The (010) face of Zn₂HgTe₃ (space group Cc) (terminated by HgZnTe₂ over Te) was studied in r2SCAN+rVV10, where its surface energy γ equals 0.35 J/m^2.
Within r2SCAN+SOC, the (100) face of AlAu₆Pd₂ (space group C2/m) (7.0 Å thick film) (remark: doubtful: it includes the strain energy of another functional's geometry) is found to have a surface energy γ of 0.99 J/m^2.